{"formula": "Li3Al2", "sg": "R-3m, #166", "xc": "DFT-PBE", "unit cell volume (hexagonal axes, 15 atoms) [Å³]": 241.8}
{"formula": "Zr2NbC2", "sg": "C2/c, #15", "xc": "DFT-r2SCAN", "cell volume V [Å³]": 298.1, "number of atoms in the cell": 20}
{"formula": "PtSnSe3", "sg": "Pnma, #62", "xc": "r2SCAN+rVV10", "cell volume V (20 atoms) [Å³]": 468.4, "volume per atom [Å³]": 23.42}
{"formula": "Sc4GaAl3N8", "sg": "Pm", "xc": "PET-OMAD-S (machine-learned potential)", "cell volume [Å³]": 159.4, "number of formula units Z": 1, "volume per atom [Å³]": 9.961}
{"formula": "TiTaAl6", "sg": "Cmmm", "xc": "EAM (force field)", "cell volume (Z = 2) [Å³]": 268.4}
{"formula": "Cd2ZnS2Te", "sg": "Imm2, #44", "xc": "r2SCAN+D4", "unit cell volume [Å³]": 312.1, "number of atoms in the cell": 12}
{"formula": "Zr3Pt4", "sg": "R-3, #148", "xc": "DFT-r2SCAN", "unit-cell volume (hexagonal axes) [Å³]": 763.1, "number of atoms in the cell": 42, "volume per atom [Å³]": 18.17}
{"formula": "HfTaMo2", "sg": "P4/mmm, #123", "xc": "DFT-r2SCAN", "unit cell volume (Z = 1) [Å³]": 69.55}
{"formula": "HfZrGa2", "sg": "C2, #5", "xc": "DFT-r2SCAN", "volume of the conventional unit cell [Å³]": 600.3, "number of formula units Z": 8}
{"formula": "VMoSSe3", "sg": "P3m1", "xc": "rev-vdW-DF2", "volume of the unit cell (6 atoms) [Å³]": 117.4}
{"formula": "ε-titanium hydride", "xc": "DFT-r2SCAN", "cell volume V [Å³]": 42.73, "number of formula units Z": 2}
{"formula": "SiGe", "sg": "P63/mmc, #194", "xc": "RPBE", "unit cell volume [Å³]": 76.78, "number of atoms in the cell": 4, "volume per atom [Å³]": 19.20}
{"formula": "RuSnSi2As5", "sg": "Pbca, #61", "xc": "r2SCAN+rVV10", "conventional cell volume (72 atoms) [Å³]": 1513}
{"formula": "Nd3HgN", "sg": "Pm-3m", "xc": "DFT-PBE", "unit-cell volume [Å³]": 126.2, "number of formula units Z": 1}
{"formula": "WTiGeSi3", "sg": "P4/mmm, #123", "xc": "MS-B86bl", "unit cell volume [Å³]": 169.9, "number of atoms in the cell": 12}
{"formula": "B5PN2Sb2", "sg": "Imm2", "xc": "PET-OMAD-S (machine-learned potential)", "volume of the conventional unit cell [Å³]": 226.0, "number of atoms in the cell": 20, "volume per atom [Å³]": 11.30}
{"formula": "PbPdBr6", "sg": "R-3", "xc": "r2SCAN+rVV10", "unit cell volume (hexagonal axes, Z = 3) [Å³]": 723.8}
{"formula": "Mn5Ge", "sg": "Cmmm, #65", "xc": "DFT-r2SCAN", "unit cell volume [Å³]": 177.0, "number of atoms in the cell": 12, "volume per atom [Å³]": 14.75}
{"formula": "6H-silicon carbide", "xc": "DFT-HSE06", "conventional cell volume [Å³]": 123.4, "number of formula units Z": 6}
{"formula": "Cd2ZnTe3", "sg": "Imm2, #44", "xc": "SevenNet-0+D3(BJ) (machine-learned potential)", "unit cell volume [Å³]": 388.2, "number of formula units Z": 2, "volume per atom [Å³]": 32.35}
{"formula": "zinc-blende CdSe", "sg": "F-43m", "xc": "r2SCAN+D3(BJ)-ATM", "volume of the conventional unit cell [Å³]": 227.9, "number of atoms in the cell": 8}
{"formula": "SnVSbO6", "sg": "P42nm, #102", "xc": "r2SCAN+U", "cell volume [Å³]": 204.7, "number of formula units Z": 2, "volume per atom [Å³]": 11.37}
{"formula": "molybdenum iron boride", "sg": "P4/mbm, #127", "xc": "DFT-r2SCAN", "volume of the conventional unit cell (10 atoms) [Å³]": 105.2}
{"formula": "CsCl-type TiBe", "xc": "DFT-PBEsol", "unit cell volume [Å³]": 24.54, "number of atoms in the cell": 2}